crystal  space group  case  method  mean phonon thermal conductivity at 300 K from Boltzmann transport with the HSE06 hybrid functional [W/m-K]  lattice thermal conductivity along the least conductive direction at 300 K (BTE, HSE06) [W/m-K]  ratio of maximum to minimum directional lattice thermal conductivity at 300 K from the Boltzmann transport equation with HSE06  average phonon linewidth-to-frequency ratio at 300 K from the Boltzmann transport equation with HSE06 [%]  off-diagonal fraction κ<sub>OD</sub>/κ<sub>L</sub> at 300 K from phonon Boltzmann transport at the HSE06 level [%]
Hg1 S3 Zn2  Cc  temperature: 300  Boltzmann equation in the hybrid HSE06  3.16  2.81  1.24  1.94  4.11